* Li3PmBi2 (P-3m1): r²SCAN colour parameter L* 70, CIE a* 5, CIELAB b* -3, CIELAB chroma C* 6
* monoclinic SiAs (C2/m, no. 12), tellurium incorporated on the arsenic sublattice (Te<sub>As</sub>), 4i site at (0.04, 0, 0.32): r2SCAN+rVV10 with HSE06 band edges ε(+1/-1) − E<sub>v</sub> 1.19 eV, E<sub>c</sub> − ε(+1/-1) 0.33 eV